DFT results

Crystal	Space group	Functional	Unit cell volume [Å³]	Number of atoms in the cell	Volume per atom [Å³]
cubic CsGe	No. 218	r²SCAN	2605	64	40.71